When NaLi3Mg4Sb4O16 (C2) is calculated with r²SCAN+U, scaled to measurement, the photoluminescence (PL) emission energy of divalent manganese from r2SCAN with a Hubbard U correction is 2.51 eV. When Ag2ZnCl4 (Fd-3m) (ion: Mn2+) is calculated with r²SCAN+U, scaled to measurement, the photoluminescence (PL) emission energy of divalent manganese from r2SCAN with a Hubbard U correction is 2.49 eV.